Computed values

Calculations on C on N's site in In2AlN3 (space group Cmc21) (site 8b at 0.15 0.18 0.6) with r2SCAN with HSE06 band edges yield a structural relaxation energy after a defect of charge -1 captures a hole of 0.35 eV, a ⟨ħω⟩ (h⁺ capture, initial q = -1) of 50 meV and a HR factor S, lower limit (h⁺ capture, charge state -1) of 7.0.